Computed values

Within r2SCAN meta-GGA, tetragonal barium vanadium cobalt arsenide BaVCoAs2 (space group P4/nmm, No. 129) is found to have a density of 6.33 g/cc, an E_compound − E_competing phases of 33 meV atom⁻¹, an atomization energy per atom of 4.19 eV/atom and a N(EF) of 0.42 per eV per atom. CsNa2P (space group Fm-3m) was studied in r2SCAN+rVV10, where its density equals 3.28 g/cc, its E_compound − E_competing phases equals 106 meV atom⁻¹ and its atomization energy per atom equals 1.97 eV/atom.